{"compound": "rhombohedral Mg2Re2Te5", "space_group": "#148", "method": "r²SCAN", "magnetic moment [μB per formula unit]": 0.00}
{"compound": "rhombohedral Mn3GeCl8", "space_group": "#166", "method": "r²SCAN+U+rVV10", "magnetic moment [μB per formula unit]": 0.00}
{"compound": "tetragonal Y2ONCl", "space_group": "#119", "method": "r²SCAN+D4", "magnetic moment [μB per formula unit]": 0.00}
{"compound": "orthorhombic ScB12C2", "space_group": "#74", "method": "r²SCAN", "magnetic moment [μB per formula unit]": 0.00}
{"compound": "Zr2TlN MAX phase", "method": "r²SCAN+rVV10", "magnetic moment [μB per formula unit]": 0.00}
{"compound": "Hf2TaB2C2", "space_group": "Immm", "method": "PBE", "magnetic moment [μB per formula unit]": 0.00}
{"compound": "cubic Ba2LaBiO6", "space_group": "#225", "method": "r²SCAN", "magnetic moment [μB per formula unit]": 0.00}
{"compound": "TiMnO3-II", "method": "PBEsol", "magnetic moment [μB per formula unit]": 0.00}
{"compound": "tetragonal MnFe4Ni5", "space_group": "#83", "method": "HSE06", "remark": "another spin order may be lower", "magnetic moment [μB per formula unit]": 19.78}
{"compound": "CuSc3O6", "space_group": "C2/m", "method": "r²SCAN", "magnetic moment [μB per formula unit]": 0.00}
{"compound": "tetragonal Zn4NiMnGa2", "space_group": "#123", "method": "PBEsol+SOC", "remark": "not the ground state", "magnetic moment [μB per formula unit]": 3.56}
{"compound": "orthorhombic LiPtO2", "space_group": "#47", "method": "r²SCAN", "magnetic moment [μB per formula unit]": 0.00}